We ran a hydrogen-like model (on r²SCAN+rVV10's band mass) on a chlorine-on-sulfur substitution in rock-salt MgS (remark: a hydrogen-like estimate) and found that its defect's deepest level by HSE06, from the nearer band edge is 0.02 eV and its dopant donor level below the conduction-band bottom, by HSE06 is 0.02 eV. We ran r²SCAN on Sn₂PdHf₆ [P-62m] and found that its colour CIELAB (L*) is 78, its colour CIELAB (a*) is 1, its colour CIELAB (b*) is 4 and its colour CIELAB (C*) is 4. When PtAg₂TlCl₈ [P-1] is calculated with r²SCAN+rVV10, the nearest neighbours (Pt–Cl) is 2.34 Å, the nearest neighbours (Ag–Cl) is 2.52 Å and the nearest neighbours (Tl–Cl) is 2.72 Å. When SnSrO₃ [Imma] (-2% isotropic strain within the (100) plane) is calculated with HSE06, the longest distance from O to its first shell of neighbours is 2.047 Å and the strain normal to the (100) plane is 1.407 %. When Hf4Zn2CN [P-3m1] is calculated with r²SCAN, the interband ε2 (0.5 eV) is 26, the interband ε2 (0.75 eV) is 27, the interband ε2 (1 eV) is 28, the interband ε2 (1.25 eV) is 24, the interband ε2 (1.5 eV) is 18 and the interband ε2 (2 eV) is 16. We ran r²SCAN on In₃Eu₈ [P-1] and found that its log moment slope with log volume is 0.03 and its hydrostatic bulk modulus is 23.3 GPa. We ran PBEsol+U on Nb₄Gd₄PO₁₅ [P1] and found that its largest spin moment on one atom is 6.883 μB. We ran r²SCAN and r²SCAN+rVV10 on HoNaCs₂Cl₆ [Fm-3m] and found that its highest polar longitudinal frequency is 296 cm-1. We ran r²SCAN on FeMnB [P4/mbm] (SL with (m, n) = (1, 1)) and found that its theoretical band gap is 0.00 eV. When RbKO₂H₂ [I4/m] is calculated with r²SCAN+rVV10, the magnetic moment is 0.00 μB/atom. We ran r²SCAN on Zn₄NaSb₃ [P6₃/mmc] and found that its reflectance (450 nm) is 49 %, its reflectance (550 nm) is 44 %, its reflectance (633 nm) is 40 % and its reflectance (650 nm) is 40 %. When InTe₃ [Cmcm] is calculated with r²SCAN+rVV10, the bulk modulus is 40 GPa.